DFT results

CaRh2In5 [Immm, orthorhombic] was studied in DFT (r2SCAN), where its E_hull equals 78 meV per atom, its cohesive energy equals 3.57 eV/atom, its electronic DOS g(E_F) equals 0.40 per eV per atom, its Sommerfeld constant without mass enhancement equals 7.52 mJ/(mol K²) and its D_calc equals 7.56 g/cm^3. Ca2Ni3CuGa4 [P-4m2, tetragonal] was studied in DFT (r2SCAN), where its E_hull equals 51 meV per atom, its cohesive energy equals 3.75 eV/atom, its electronic DOS g(E_F) equals 0.51 per eV per atom, its Sommerfeld constant without mass enhancement equals 12.0 mJ/(mol K²) and its D_calc equals 5.96 g/cm^3. Within DFT (r2SCAN), YTi2Rh4Al [R-3m, rhombohedral] is found to have an E_hull of 92 meV per atom, a cohesive energy of 5.72 eV/atom, an electronic DOS g(E_F) of 1.08 per eV per atom, a Sommerfeld constant without mass enhancement of 20.32 mJ/(mol K²) and a D_calc of 8.07 g/cm^3. Within DFT (r2SCAN), Sc3Zr3TaN8 [R-3m, rhombohedral] is found to have an E_hull of 34 meV per atom, a cohesive energy of 6.92 eV/atom, an electronic DOS g(E_F) of 0.15 per eV per atom, a Sommerfeld constant without mass enhancement of 5.4 mJ/(mol K²), a D_calc of 6.35 g/cm^3 and a formation energy with SOC of -1.896 eV/atom.